## cubic Cu3NbSe4(100) grown on cubic C(100)
r2SCAN+rVV10 results
minimum interfacial distance: 1.95 Å

## cubic SrHg(110) grown on rhombohedral InF3(01-12)
r2SCAN+rVV10 results
minimum interfacial distance: 2.31 Å
interface dipole potential: -1.40 eV

## R-3m PtCoO2(01-12) on I-42d ZnGeP2(101)
r2SCAN+rVV10 results
minimum interfacial distance: 2.06 Å
interface dipole potential: 0.55 eV

## Fm-3m Ag(111) on Fm-3m Na2O(111)
r2SCAN+rVV10 results
minimum interfacial distance: 2.91 Å
interface dipole potential: 1.86 eV

## rhombohedral Ga3PO7(11-20) grown on post-perovskite CaPtO3(001)
r2SCAN+rVV10 results
minimum interfacial distance: 1.78 Å

## orthorhombic V3B4(001) grown on cubic SnF3(100)
r2SCAN+rVV10 results
minimum interfacial distance: 1.90 Å
interface dipole potential: -0.63 eV

## cubic InAs(100) grown on cubic GaSb(100), fit 2
r2SCAN+rVV10 results
minimum distance across the interface: 2.50 Å

## rutile-type IrO2(100) grown on t-ZrO2(100)
r2SCAN+rVV10 results
minimum interfacial distance: 1.93 Å
interface dipole potential: 2.03 eV

## cubic HfRu(110) grown on cubic BaSnO3(100), fit 3
r2SCAN+rVV10 results
minimum interfacial distance: 2.03 Å
interface dipole potential: 0.782 eV

## tetragonal VNi3(112) grown on cubic GaN(110)
r2SCAN+rVV10 results
minimum interfacial distance: 1.82 Å
interface dipole potential: 0.775 eV

## 3C-Ag(100) grown on tetragonal AlInAs2(112) [zincblende (110)], fit 4
r2SCAN+rVV10 results
minimum interfacial distance: 2.58 Å
interface dipole potential: -0.279 eV

## tetragonal MoO2(101) grown on trigonal BaMg2P2(0001)
r2SCAN+rVV10 results
minimum interfacial distance: 1.97 Å
interface dipole potential: 0.83 eV

## tetragonal Ir3Si(001) grown on cubic BaSe(100)
r2SCAN+rVV10 results
minimum interfacial distance: 2.60 Å
interface dipole potential: 2.47 eV

## hexagonal MgB2(0001) grown on polar orthorhombic ZrO2(100)
r2SCAN+rVV10 results
minimum interfacial distance: 1.50 Å
interface dipole potential: 1.09 eV

## Pnma SnS(100) on P6222 CrSi2(10-10)
r2SCAN+rVV10 results
minimum interfacial distance: 2.34 Å

## body-centered cubic Ta(110) grown on hexagonal AlN(10-10)
r2SCAN+rVV10 results
minimum interfacial distance: 2.17 Å
interface dipole potential: 1.18 eV

## bcc Cr(100) grown on cubic AlP(110)
r2SCAN+rVV10 results
minimum interfacial distance: 2.35 Å
interface dipole potential: -0.96 eV

## P-3m1 Ta2C(0001) on R-3m RbHoO2(0001)
r2SCAN+rVV10 results
minimum interfacial distance: 3.99 Å
interface dipole potential: 3.63 eV

## F-43m NiMnSb(111) on P63/mmc Sc2O2S(0001)
r2SCAN+rVV10 results
minimum interfacial distance: 2.07 Å
interface dipole potential: 0.246 eV

## cubic CeO2(111) grown on monoclinic B4C(010)
r2SCAN+rVV10 results
minimum interfacial distance: 1.39 Å
interface dipole potential: -0.442 eV

## C49 ZrSi2(010) grown on tetragonal AgLaOS(001)
r2SCAN+rVV10 results
minimum interfacial distance: 2.60 Å

## bct In(101) grown on hexagonal BaNiO3(10-10)
r2SCAN+rVV10 results
minimum interfacial distance: 2.12 Å
interface dipole potential: 1.28 eV

## hexagonal NbSe2(0001) grown on tetragonal MnPd(110)
r2SCAN+rVV10 results
minimum interfacial distance: 2.50 Å
Φ(NbSe2) − Φ(MnPd): 1.63 eV

## cubic Sc3InN(100) grown on tetragonal Ba2HfS4(001)
r2SCAN+rVV10 results
minimum interfacial distance: 2.60 Å
interface dipole potential: 1.27 eV